Computed values

Compound, Symmetry, Case, Method, Result
(11-20) NiBiTe surface, "P3m1, #156", 8.0 Å thin film, PBEsol+DMFT, electronic specific heat coefficient 3.606 mJ/(mol K²)
Y4SiBr6, "Pbam, #55", -, r2SCAN+rVV10, E_hull 0.0 meV per atom; E_coh 4.64 eV per atom; electronic DOS g(E_F) 0.31 per eV per atom; bare Sommerfeld coefficient 8.0 mJ/(mol K²); D_calc 3.93 g/cm3